Computed values

Formula  Space group  expt.  Functional  Remark  Result
LiNa₂Se₄V  I4̄2m  -  HSE06  -  theoretical density 3.408 g/cm³; ⟨d_NN⟩ 2.490 angstrom; a-axis lattice constant 7.813 angstrom; lattice parameter c 6.701 angstrom; average Li-site bond length (8 nearest neighbors) 3.172 angstrom
Lu2Si2S7  C2/m  -  r2SCAN  -  theoretical density 4.030 g/cm³; ⟨d_NN⟩ 2.212 angstrom; a-axis lattice constant 8.544 angstrom; b-axis lattice constant 10.67 angstrom; lattice parameter c 5.832 angstrom; β (conventional cell) 102.3 degrees
L10 FeNi  P4/mmm  a = 2.533, c = 3.582 Å (tetrataenite, tetraauricupride type, primitive tetragonal cell, Z=1); FeNi (tetrataenite, P4/mmm): density 8.275 g/cm³ (calculated from cell)  PBEsol  not the ground state  theoretical density 8.967 g/cm³; ⟨d_NN⟩ 2.455 angstrom; a-axis lattice constant 2.455 angstrom; lattice parameter c 3.518 angstrom; average Ni-site bond length (12 nearest neighbors) 2.466 angstrom
Bi₃In₄Sb  P4̄3m  -  r2SCAN  -  theoretical density 6.647 g/cm³; ⟨d_NN⟩ 2.885 angstrom; a-axis lattice constant 6.707 angstrom; mean Sb–neighbor distance (4 nearest neighbors) 2.864 angstrom; mean Bi–neighbor distance (4 nearest neighbors) 2.918 angstrom
AsMgMn₂O₄  C2/c  -  r2SCAN+U  -  theoretical density 4.89 g/cm³
As₂InK₂Rb  Cmce  -  r2SCAN+rVV10  -  theoretical density 3.72 g/cm³; energy relative to competing phases 26 meV per atom; E_coh per atom 2.49 eV/atom
Ca₂MgY  P4mm  -  r2SCAN  -  theoretical density 2.30 g/cm³
amorphous 83.7HfO₂–11.6Al₂O₃–4.7La₂O₃ (mol%)  -  -  r2SCAN+rVV10  a learned potential made the glass  density (d) 8.196 g/cm³; modulus of elasticity 145.770 GPa; average cation coordination number 6.080; avg. bond length 2.105 angstrom; formation energy per atom (E_form) -3.642 eV/atom
CrMn₃O₆  Ia3̄  -  r2SCAN  -  theoretical density 5.05 g/cm³; energy relative to competing phases -18 meV per atom; E_coh per atom 5.21 eV/atom
AuWSe3  P2  -  r2SCAN+rVV10  -  theoretical density 8.27 g/cm³; energy relative to competing phases 44 meV per atom; E_coh per atom 4.42 eV/atom
GaGeO₂Sc₂  P4̄m2  -  PBEsol  -  theoretical density 4.73 g/cm³; energy relative to competing phases 108 meV per atom; electronic DOS g(E_F) 0.32 per eV per atom
Bi₂SnZn  P4/mmm  -  r2SCAN  -  theoretical density 9.268 g/cm³; ⟨d_NN⟩ 3.214 angstrom; a-axis lattice constant 3.963 angstrom; lattice parameter c 6.869 angstrom; average Zn-site bond length (10 nearest neighbors) 3.256 angstrom